Computed values

r²SCAN run on ordered Ta₂.₅Nb₂.₅Ru (P2/c, #13), superlattice, 2/2 stacking finished: heat of formation = -0.21 eV/atom
r²SCAN+U+rVV10 run on Br6 Cs1 Mg1 Ti1 (C2, #5) finished: a-axis hole mass mh,a = 2.9 mₑ, mh* along c = 40 mₑ
r²SCAN run on Ga2 Os1 (I4/mmm, #139) finished: magnetic moment = 0.00 μB per atom
r²SCAN+rVV10 run on amorphous C52Si24N14O10 at 2.413 g/cm³ (remark: a learned potential made the glass) finished: P = -2.4 GPa
r²SCAN shifted to the HSE06 gap run on Ag1 As2 O6 (C2/m, #12) finished: long-wavelength limit of the optical refractive index n∞ = 2.50, optical permittivity ε_opt = 6.23, refractive index at a wavelength of 589 nm = 4.01, long-wavelength refractive-index anisotropy = 0.814, 589 nm birefringence = 2.481, photon energy hν at the 1 per micron onset of direct absorption = 2.01 eV
HSE run on Ni2 Se4 W1 (I4̄2m, #121) finished: theoretical band gap = 1.52 eV
r²SCAN+rVV10 run on a-In₀.₇₇Sn₀.₁₈Zr₀.₀₅O₁.₆₁₅ (remark: a learned potential made the glass; this method failed its lab check; its conductivities tend to be low) finished: thermal conductivity at 300 K from Allen-Feldman theory = 0.811 W m⁻¹ K⁻¹, α(300 K) = 0.328 mm²/s
vdW-DF-cx run on H2 Pd1 Sr1 (R3̄m, #166), constrained to the BaPdH₂ lattice finished: minimum optical phonon frequency ω_min at the Γ point (imaginary modes negative) = 72.73 cm-1
r²SCAN+rVV10 run on Cl5 Fr6 (C2/m, #12) finished: average Fr Bader charge = 0.78 e, average Cl Bader charge = -0.88 e
r²SCAN+U run on Cu1 F12 K4 Ni3 (Im3̄m, #229) finished: energy above hull (E_hull) = 13 meV per atom, crystal density = 4.00 g/cm3
r²SCAN+rVV10 and r²SCAN run on Ag1 Au1 S4 Y2 (P6̄m2, #187) finished: main Raman peak position = 201 cm-1, percentage share of the strongest Raman line in the spectrum's area = 71, scattering efficiency of the strongest Raman-active phonon = 590 ×10⁻⁹ per cm per sr, Raman scattering efficiency dS/dΩ summed over all modes = 830 ×10⁻⁹ per cm per sr, average electronic permittivity εel = 5.42
r²SCAN run on Al1 C1 Cr1 V1 (P3̄m1, #164) finished: nearest-neighbour bond length d(Cr–C) = 1.98 Å, nearest-neighbour bond length d(V–C) = 2.01 Å, nearest-neighbour bond length d(Cr–Al) = 2.69 Å